Calculations on WMo3S4Se4 (Cm) with PBE+D3(BJ) yield a unit cell volume of 446.5 Å³ and a number of formula units Z of 2.
With PET-MAD-S 1.6+D3(BJ) (machine-learned potential), we obtain for rhombohedral Hg3Cd2S5 (No. 160) a unit cell volume (hexagonal axes) of 763.0 Å³, a number of formula units Z of 3 and a volume per atom of 25.43 Å³.
Calculations on cubic In3Lu (No. 221) with MS2 yield a unit cell volume (Z = 1) of 92.76 Å³ and a volume per atom of 23.19 Å³.
Calculations on tetragonal GaLi3I4 (No. 139) with DFT (PBEsol) yield a unit cell volume of 448.4 Å³, a number of formula units Z of 2 and a volume per atom of 28.02 Å³.
Calculations on orthorhombic SnCo2Ag (No. 25) with r2SCAN meta-GGA (remark: doubtful) yield a unit cell volume of 122.2 Å³ and a number of formula units Z of 2.
With r2SCAN+U, we obtain for SrFeAlO4 (I-4) a unit cell volume of 209.6 Å³ and a number of formula units Z of 2.
Calculations on orthorhombic BiTlCs2H2 (No. 44) with r2SCAN meta-GGA yield a unit cell volume of 391.3 Å³ and a number of formula units Z of 2.
With rev-vdW-DF2, we obtain for BiSeI (P21/m) a unit cell volume (Z = 2) of 213.9 Å³ and a volume per atom of 35.65 Å³.
With HSE06 hybrid DFT, we obtain for monoclinic Mo5Ta2 (No. 12) a unit cell volume (14 atoms) of 224.7 Å³.
With SevenNet-l3i5 (machine-learned potential), we obtain for orthorhombic RhPt6Co4Fe (No. 25) a unit cell volume (Z = 1) of 164.4 Å³.
With r2SCAN+rVV10, we obtain for Rb2K2BeAs2 (R-3m) a unit cell volume (hexagonal axes) of 746.8 Å³, a number of formula units Z of 3 and a volume per atom of 35.56 Å³.
Calculations on tetragonal AlIn5O4 (No. 129) with r2SCAN meta-GGA yield a unit cell volume of 360.8 Å³, a number of formula units Z of 2 and a volume per atom of 18.04 Å³.